Crystal	Space group	Case	Theory	Remark	Result	observed
MgRu2Si2	P4/mbm	-	r2SCAN	-	nearest neighbours (Ru–Si) 2.48 Å; nearest neighbours (Mg–Si) 2.70 Å	-
Ba4ZrO6(10-11) surface	R-3c	terminated by Ba over O, from the bulk band edges	r2SCAN	-	surface ionization energy 3.98 eV	-
MgHgO2	R-3m	-	PBEsol+D3(BJ)	-	lowest optical phonon at the zone centre (negative if imaginary) 120.5 cm⁻¹	-
Ni2Ag2In5Bi	P3m1	-	LDA	doubtful: it includes the strain energy of another functional's geometry	energy of formation -0.01 eV per atom	-
strontium nitride fluoride (Sr2NF)	Fd-3m	C_N, in the growth that favours it most	r²SCAN with HSE06 band edges	further charges may be stable	formation energy with Fermi level at valence band top (charge +1) 1.93 eV; formation energy with Fermi level at valence band top (charge 0) 3.01 eV; formation energy with Fermi level at valence band top (charge -1) 5.00 eV	-
La3CoCu2	Pnma	-	r2SCAN	-	field gradient Vzz (Co) 3.65 ×10²¹ V/m²; field gradient's asymmetry (Co) 0.67; quadrupole coupling size (Co) 37.0 MHz; highest NQR line (Co) 7.56 MHz	-
YAuBi2	P4/nmm	-	r²SCAN+rVV10	-	permittivity at 633 nm (ε1) -7.7; permittivity at 633 nm (ε2) 30	-
Sr3Cu2Ga4	C2/m	-	r2SCAN	-	width of hyperbolic range 0.00 eV; mean interband ε2 from 800 to 2500 nm 36	-
YScRhPt	P4mm	-	r2SCAN	-	permittivity at 633 nm (ε1) -6.2; permittivity at 633 nm (ε2) 9.9	-
Ni(SO4)2	R3	-	r²SCAN+U	-	gap slope with pressure -169 meV/GPa; theoretical gap slope with log volume 3.62 eV; theoretical least direct gap slope with log volume 3.52 eV; log moment slope with log volume 0.08; hydrostatic bulk modulus 21.4 GPa	-
TbRh2B2C	I4/mmm	-	r2SCAN	-	states at the Fermi level per eV per atom of its element (Tb 5d) 0.25; states at the Fermi level per eV per atom of its element (Rh 4d) 0.51; states at the Fermi level per eV per atom of its element (B 2p) 0.15; states at the Fermi level per eV per atom of its element (C 2p) 0.28	-
Mg2ZnCdTe4	Pm	-	LDA	-	hole mass (harmonic mean over directions) 0.301 m_e	-
Ca3Mg	Pm-3m	-	PET-OMat-S (machine-learned potential)	-	volume 36.2 Å³ per atom	-
MgIn2Se2S2	R-3m	electrons	r²SCAN + spin-orbit coupling	-	highest power factor over relaxation time (300 K) 1.7 ×10¹⁰ W/(m K² s); highest power factor over relaxation time (600 K) 4.6 ×10¹⁰ W/(m K² s); highest power factor over relaxation time (900 K) 8.1 ×10¹⁰ W/(m K² s)	-
SnSb4Se7	P21/m	-	r²SCAN+rVV10	-	nearest neighbours (Sb–Se) 2.58 Å; nearest neighbours (Sn–Se) 2.77 Å	-
wurtzite indium arsenide	-	-	HSE06 + spin-orbit coupling	-	undoped conductivity over relaxation time (a, 300 K) 0.00074 ×10¹⁸ per Ω m s; undoped conductivity over relaxation time (a, 600 K) 0.073 ×10¹⁸ per Ω m s; undoped conductivity over relaxation time (a, 900 K) 0.39 ×10¹⁸ per Ω m s; undoped conductivity over relaxation time (c, 300 K) 0.00075 ×10¹⁸ per Ω m s; undoped conductivity over relaxation time (c, 600 K) 0.075 ×10¹⁸ per Ω m s; undoped conductivity over relaxation time (c, 900 K) 0.42 ×10¹⁸ per Ω m s	-
SrCr2SnO6	R3	-	r²SCAN+U	-	energy above hull 97 meV/atom; density 5.87 g/cm³; formation energy with spin-orbit coupling -2.373 eV/atom	-
V6ZnAl5(011) surface	Immm	terminated by half a plane of Zn over V	r2SCAN	-	work function 4.10 eV	-
film of YCo5 on 4H-SiC(000-1)	-	-	r²SCAN with HSE06 band edges	this method failed its lab check	electron barrier 1.49 eV; hole barrier 1.65 eV	-
LiSc2BiO6	R3	-2.25% biaxial strain in the (0001) plane	r²SCAN+rVV10+SOC	-	mean electron mass 0.76 electron masses	-
TiNbMoMn	F-43m	-	r2SCAN	-	interband ε2 (0.5 eV) 96; interband ε2 (0.75 eV) 68; interband ε2 (1 eV) 60; interband ε2 (1.25 eV) 44; interband ε2 (1.5 eV) 38; interband ε2 (2 eV) 29	-
BaRhIrSb2	I-4m2	-	r²SCAN+rVV10	-	interband ε2 (3 eV) 11; interband ε2 (5 eV) 6.7	-
V2WO8	Cm	Vac_O, site 2a at 0.0 0 0.62	r²SCAN with HSE06 band edges	further charges may be stable	transition level above valence band (+2/+1) 2.40 eV; transition level below conduction band (+2/+1) 0.27 eV	-
Zr6AlSe2	Pnnm	-	r2SCAN	-	mean Bader charge (Zr) 0.77 e; mean Bader charge (Al) -1.50 e; mean Bader charge (Se) -1.56 e	-
Mg4CdSe5	Cmc21	-	HSE06	-	theoretical band gap 3.15 eV	-
WTe3Se8	R-3m	at 1 GPa	r²SCAN+rVV10	-	volume 26.3 Å³ per atom	-
Ba2NiSn3	Fmmm	-	r2SCAN	-	mean Bader charge (Ba) 1.28 e; mean Bader charge (Ni) -0.56 e; mean Bader charge (Sn) -0.67 e	-
Fe3B2	P4/mbm	(101) surface, 3.8 Å film	HSE06	-	net moment 1.62 μB per atom	-
rhombohedral B6P(10-11)/monoclinic HfS3(001)	-	-	r²SCAN+rVV10 with HSE06 band edges	-	valence offset (film less substrate) -0.905 eV; conduction offset (film less substrate) 0.360 eV	-
La12Ni6In	Im-3	-	r2SCAN	-	absorption of a small sphere in water (400 to 700 nm) 19 μm²/μm³; absorption of a small sphere in water (700 to 1350 nm) 4.6 μm²/μm³	-
rubidium auride (RbAu)	Pm-3m	-	r2SCAN	-	energy above hull 24 meV/atom; cohesive energy 2.39 eV/atom; density 6.81 g/cm³; formation energy with spin-orbit coupling -0.241 eV/atom	density = 6.78 g/cm³ (CsCl type)
6H-silicon carbide	-	Li_Si (site 1 of 3), 1 in 24	GAM	-	largest spin moment on one atom 0.163 μB	-